r2SCAN+rVV10 gives Ga1 Se1 (space group No. 190) a magnetic moment per formula unit of 0.00 μB. r2SCAN+rVV10 predicts that YF3 (space group Cmcm) has a net moment of 0.00 μB/formula unit. r2SCAN predicts that Ge2 Nb1 V2 Zr1 (space group No. 99) has a total spin moment of 0.00 μB per formula unit. r2SCAN+rVV10 gives I1 Na1 Tc2 Te2 (space group No. 44) a net moment of 0.00 μB/formula unit. revTPSS gives Cr1 Rh4 (space group No. 87) a net magnetic moment of 1.71 μB/formula unit. r2SCAN+U+rVV10 gives Bi2 Co1 Cu1 O6 (space group No. 15) a magnetic moment of 0.00 μB/formula unit. r2SCAN predicts that F8 Fr3 Po1 (space group No. 121) has a magnetic moment per formula unit of 1.00 μB. r2SCAN predicts that Al1 Be2 Ge1 Ti2 (space group No. 187) has a net magnetic moment of 0.00 μB/formula unit. r2SCAN+rVV10 predicts that Br5 Ga2 Pu1 (space group No. 69) has a magnetic moment of 0.00 μB per formula unit. r2SCAN+rVV10 predicts that tetragonal antiperovskite Li2(OH)Cl has a net magnetic moment per formula unit of 0.00 μB. PBEsol gives Co3 Cu3 Fe2 (space group No. 115) (remark: another spin order may be lower) a magnetic moment of 10.41 μB/formula unit. r2SCAN gives Cu4 Sr1 Y1 (space group No. 12) a magnetic moment of 0.00 μB per formula unit. r2SCAN gives Mn2 O6 Re1 (space group No. 162) a net moment per formula unit of 0.00 μB. HSE06 gives Ag1 Br4 I1 (space group No. 15) a net moment of 0.00 μB per formula unit. LDA gives Mn1 Si4 (space group No. 139) a net moment per formula unit of 0.36 μB. r2SCAN gives K2Mn2O3 (space group P21/c) a total spin moment of 0.00 μB/formula unit. r2SCAN gives Fe2 Ni3 Pt2 (space group No. 139) (remark: another spin order may be lower) a magnetic moment of 8.92 μB per formula unit. HLE17 predicts that Be2Nd2SiO7 (space group P-421m) (remark: other calculations of this phase find no net moment) has a total spin moment per formula unit of 6.00 μB. r2SCAN gives Ag1 Ir4 Y5 (space group No. 123) a net moment of 0.00 μB/formula unit. r2SCAN+rVV10 predicts that Be2 Ge1 Hf4 Si1 Te2 (space group No. 25) has a total spin moment of 0.00 μB per formula unit. r2SCAN predicts that Ti2V3Al2 (space group C2/m) has a total magnetic moment of 0.00 μB/formula unit. r2SCAN+rVV10 predicts that Hg2 Mo4 Se5 Te3 (space group No. 6) has a total spin moment of 0.00 μB/formula unit. r2SCAN gives Be1 Li1 P1 (space group No. 129) a net magnetic moment of 0.00 μB/formula unit. r2SCAN predicts that MgHf3N (space group Pm-3m) has a magnetic moment of 0.00 μB per formula unit.